DFT results

According to r²SCAN, orthorhombic CaLaCu4 (#71) has an electron–phonon mass-enhancement parameter λ of 0.46, a relative contribution of the three lowest phonon branches to λ of 45 %, a SC transition temperature (Tc) of 0.44 K, an anisotropic superconducting transition temperature of 0.46 K, a Tc (McMillan) of 0.52 K and an Allen-Dynes superconducting critical temperature of 0.52 K.
At the PBEsol level, orthorhombic FeVO4 (#65) (remark: doubtful) shows an E_form of -1.92 eV atom⁻¹. In experiments on FeVO4 (P-1), the formation enthalpy is -277.72 kcal/mol, or -2.0072 eV/atom (298 K).
At the r2SCAN+U level, tetragonal SrMg30CrO32 (#123) shows a NV (300 K) of 5.7e+20 cm⁻³ and a spacing between the uppermost valence band and the next one of like spin of 1.42 eV.
At the r2SCAN+rVV10 with HSE06 band edges level, orthorhombic perovskite potassium niobate (010)/tetragonal magnesium silicon arsenide (101) shows a valence band offset of KNbO3 with respect to MgSiAs2 of -3.17 eV and a conduction band offset of KNbO3 with respect to MgSiAs2 of -1.63 eV.
At the r2SCAN+rVV10 level, Cs3Pb2SnCl9 (P-3m1) shows an avg. Bader charge (Cs) of 0.90 e, an avg. Bader charge (Pb) of 1.30 e, an avg. Bader charge (Sn) of 1.36 e and an avg. Bader charge (Cl) of -0.74 e.
At the r2SCAN+U level, triclinic MgCoO3 (#2) shows an elastic stiffness C45 of 0.5 GPa, an elastic stiffness C46 of -1.8 GPa and an elastic stiffness C56 of 4.7 GPa.
At the r²SCAN level, tetragonal Sc2VCo5B2 (#127) shows a saturation magnetic polarisation Js of 0.18 T and a DOS spin polarization at EF of 62 %.
According to r²SCAN, NaAgV2O4F4 (P2/c) has a shear modulus of elasticity of 23.7 GPa, a Young modulus of 63.0 GPa, a Poisson ratio of 0.33, a density of 4.19 g/cc, a bulk modulus of 58.5 GPa and a universal anisotropic index of 1.3.
At the HSE06 level, Lu3CuO6 (P-1) shows an E_form of -2.84 eV atom⁻¹.
At the r²SCAN level, Ru2ZnAl3 (P4/mmm) shows an unscreened plasma energy of the conduction electrons of 5.10 eV, a lowest unscreened intraband plasma energy over electric-field directions of 4.20 eV, an energy of the lowest plasmon mode of 19.61 eV, a solar absorptance at zero transmittance of 46 %, a T_lum (film thickness 10 nm) of 26 % and a bandwidth of hyperbolic dispersion of 0.00 eV.
At the dielectric-dependent PBE0 level, 4H-SiC covered by Si0.9Al0.1O1.42N0.35 (remark: a learned potential made the glass) shows a calculated dielectric film band gap (Eg) of 7.209 eV.
According to r2SCAN+SOC, tetragonal Au2ZnAsS4 (#121) has a density of states N(E) averaged over approximately EF ± 0.2 eV of 0.368 states/eV per atom.
According to r²SCAN, HfZrO4 (I41md) has an energy above hull (E_hull) of 37 meV per atom, an E_coh per atom of 7.64 eV atom⁻¹, a density of 8.25 g/cc and a DFT+SOC formation energy of -3.732 eV atom⁻¹.
At the r2SCAN with HSE06 band edges level, Ge vacancy in Ge(SeO3)2 (P21/c) shows a zero-phonon line (ZPL) for electron capture at q = 0 of 3.17 eV and a structural relaxation energy after a defect of charge 0 captures an electron of 2.49 eV.
According to r²SCAN, MgHgBe2Te4 (P3m1) (on the lattice of CdHgBe2Te4) has an average nearest-neighbor distance of 2.588 Å and an avg. NN distance at the Mg site (4 neighbors) of 2.746 Å.
At the r²SCAN level, orthorhombic La2ScTaO7 (#74) shows a main component Vzz of the EFG tensor at Sc of 3.83 ×10²¹ V/m², a η of the EFG at Sc of 0.68, an absolute value of eQV_zz/h at the scandium nucleus of 20.4 MHz, a position of the highest-frequency peak in the scandium NQR spectrum of 4.16 MHz, a main component Vzz of the EFG tensor at Ta of 25.7 ×10²¹ V/m² and a η of the EFG at Ta of 0.38.
According to r2SCAN + spin-orbit coupling, tetragonal La2CoAgC (#123) has an orbital moment μL of Co for spins parallel to the c axis of 0.066 μB and a local orbital moment on Co for spin quantisation along the a axis of 0.049 μB.
According to r²SCAN, YbIrIn5 (P4/mmm) has an elastic stiffness C11 of 139 GPa, an elastic stiffness C12 of 36.0 GPa, an elastic stiffness C13 of 52.5 GPa, an elastic stiffness C33 of 112 GPa, an elastic stiffness C44 of 41.3 GPa and an elastic stiffness C66 of 31.8 GPa.
At the r2SCAN+rVV10 level, orthorhombic BaCeAuSe2S (#63) shows an unsigned on-site spin magnetic moment (Ce, w/ SOC) of 0.99 μB.
At the r²SCAN level, trigonal YMg2Ga3 (#164) shows a ⟨V_Bader⟩(Y) of 16.5 Å³, a ⟨V_Bader⟩(Mg) of 6.9 Å³ and a ⟨V_Bader⟩(Ga) of 29.9 Å³.
At the r2SCAN+rVV10 level, triclinic AgAuBr3 (#2) shows a main component Vzz of the EFG tensor at Ag of 4.19 ×10²¹ V/m² and a η of the EFG at Ag of 0.84.
According to r2SCAN+rVV10 with HSE06 band edges, Ge vacancy in BaSrGeS4 (P21/m) (remark: By its imaginary polar vibration the perfect crystal would distort at 0 K, and these numbers are for the undistorted form) has a zero-phonon transition energy for hole capture by the q = -4 defect of 2.05 eV, a dFC (hole capture, initial charge state -4) of 0.67 eV, an average phonon energy ⟨ħω⟩ for hole trapping at a defect of charge -4 of 17 meV, a lower bound on the HR factor for hole capture at charge -4 of 38.8, a classical barrier height Eb for nonradiative h⁺ capture at q = -4 of 0.70 eV and an emission peak energy for radiative hole capture in charge state -4 of 1.37 eV.
According to r2SCAN+rVV10, amorphous Zr59Si31La10 oxide (remark: a learned potential made the glass) has a density of 4.664 g/cc, a Young modulus of 107.618 GPa, an average coordination number of the cations of 5.759, an avg. bond length of 2.076 Å and a formation energy E_f of -3.444 eV atom⁻¹.
According to r2SCAN+rVV10, monoclinic CdTh5Se4 (#12) has an E_form of -1.35 eV atom⁻¹.